Computed values

r2SCAN gives orthorhombic Al5P3S3 (Pmm2) a one-dimensional rms displacement of Al atoms at 0 K of 0.052 angstrom, a one-dimensional rms displacement of P atoms at 0 K of 0.048 angstrom and a one-dimensional rms displacement of S atoms at 0 K of 0.054 angstrom.
r2SCAN gives GaAl3O6 (P-1) a one-dimensional rms displacement of Ga atoms at 0 K of 0.035 angstrom, a one-dimensional rms displacement of Al atoms at 0 K of 0.042 angstrom and a one-dimensional rms displacement of O atoms at 0 K of 0.050 angstrom.
r2SCAN gives orthorhombic La2MnN3 (Immm) a one-dimensional rms displacement of La atoms at 0 K of 0.032 angstrom, a one-dimensional rms displacement of Mn atoms at 0 K of 0.039 angstrom and a one-dimensional rms displacement of N atoms at 0 K of 0.060 angstrom.
r2SCAN+U predicts that monoclinic Ge2V2O7 (C2/c) has a one-dimensional rms displacement of Ge atoms at 0 K of 0.037 angstrom, a one-dimensional rms displacement of V atoms at 0 K of 0.039 angstrom and a one-dimensional rms displacement of O atoms at 0 K of 0.061 angstrom.
r2SCAN gives MnSc2ZrS6 (R3) a one-dimensional rms displacement of Mn atoms at 0 K of 0.052 angstrom, a one-dimensional rms displacement of Sc atoms at 0 K of 0.048 angstrom, a one-dimensional rms displacement of Zr atoms at 0 K of 0.040 angstrom and a one-dimensional rms displacement of S atoms at 0 K of 0.052 angstrom.
r2SCAN+U gives rhombohedral Sr6Mn5O15 (R32) a one-dimensional rms displacement of Sr atoms at 0 K of 0.041 angstrom, a one-dimensional rms displacement of Mn atoms at 0 K of 0.037 angstrom and a one-dimensional rms displacement of O atoms at 0 K of 0.059 angstrom.
r2SCAN gives cubic ZrSi64 (P-43m) a one-dimensional rms displacement of Zr atoms at 0 K of 0.034 angstrom and a one-dimensional rms displacement of Si atoms at 0 K of 0.049 angstrom.
r2SCAN predicts that hexagonal ditungsten nitride (P6_3/mmc) has a one-dimensional rms displacement of W atoms at 0 K of 0.025 angstrom and a one-dimensional rms displacement of N atoms at 0 K of 0.049 angstrom.
r2SCAN gives orthorhombic scandium orthoarsenate (Cmcm) a one-dimensional rms displacement of Sc atoms at 0 K of 0.043 angstrom, a one-dimensional rms displacement of As atoms at 0 K of 0.035 angstrom and a one-dimensional rms displacement of O atoms at 0 K of 0.057 angstrom.
r2SCAN predicts that rhombohedral Na3AuS2 (R-3c) has a one-dimensional rms displacement of Na atoms at 0 K of 0.072 angstrom, a one-dimensional rms displacement of Au atoms at 0 K of 0.039 angstrom and a one-dimensional rms displacement of S atoms at 0 K of 0.058 angstrom.
r2SCAN gives trigonal CaMg2As2 (P-3m1) a one-dimensional rms displacement of Ca atoms at 0 K of 0.054 angstrom, a one-dimensional rms displacement of Mg atoms at 0 K of 0.057 angstrom and a one-dimensional rms displacement of As atoms at 0 K of 0.042 angstrom.
r2SCAN predicts that cubic cobalt triantimonide (Im-3) has a one-dimensional rms displacement of Co atoms at 0 K of 0.037 angstrom and a one-dimensional rms displacement of Sb atoms at 0 K of 0.034 angstrom.